When the Tl(10-10)/1L-PbI2 junction is calculated with r2SCAN+rVV10, the rigid work of separation is 0.261 J/m², the interlayer distance is 3.225 Å, the WF of the contact is 3.658 eV and the vacuum-level shift ΔE_vac upon sheet adsorption is 0.079 eV.

We ran r2SCAN+rVV10 on the VN(100)/1L-antimonene junction and found that its rigid work of separation is 0.551 J/m², its interlayer distance is 3.01 Å, its WF of the contact is 3.78 eV and its vacuum-level shift ΔE_vac upon sheet adsorption is 0.116 eV.

When the Ir(111)/1L-WS2 junction is calculated with r2SCAN+rVV10, the rigid work of separation is 1.25 J/m², the interlayer distance is 2.31 Å, the WF of the contact is 5.60 eV and the vacuum-level shift ΔE_vac upon sheet adsorption is -0.945 eV.

When the Y(0001)/1L-SnS2 junction is calculated with r2SCAN+rVV10 (remark: the sheet didn't stay whole), the rigid work of separation is 9.27 J/m², the interlayer distance is 1.45 Å, the WF of the contact is 3.33 eV and the vacuum-level shift ΔE_vac upon sheet adsorption is 3.03 eV.

When the WSi2(110)/1L-PdS2 junction is calculated with r2SCAN+rVV10 (remark: the sheet didn't stay whole), the rigid work of separation is 1.732 J/m², the interlayer distance is 2.272 Å, the WF of the contact is 4.302 eV and the vacuum-level shift ΔE_vac upon sheet adsorption is 0.785 eV.

We ran r2SCAN+rVV10 on the Re(0001)/1L-α-In2Se3 (tetrahedral In down) junction (remark: the sheet didn't stay whole) and found that its rigid work of separation is 2.744 J/m², its interlayer distance is 2.231 Å, its WF of the contact is 5.231 eV and its vacuum-level shift ΔE_vac upon sheet adsorption is 0.064 eV.

When monolayer BiOCl on Ag(110) is calculated with r2SCAN+rVV10, the rigid work of separation is 0.434 J/m², the interlayer distance is 2.553 Å and the WF of the contact is 4.142 eV.

We ran r2SCAN+rVV10 on the ZrTe2/1L-WS2 junction and found that its rigid work of separation is 0.265 J/m², its interlayer distance is 3.52 Å, its WF of the contact is 5.03 eV and its vacuum-level shift ΔE_vac upon sheet adsorption is -0.0351 eV.